We ran r2SCAN+U+rVV10 on TiTlRb$_2$I$_6$ [P-1, #2] and found that its electron m* at 7° relative to [01−1] is 6.0 mₑ, its electron m* at 16° relative to [101] is 13 mₑ and its electron m* at 20° relative to [1−1−1] is 37 mₑ.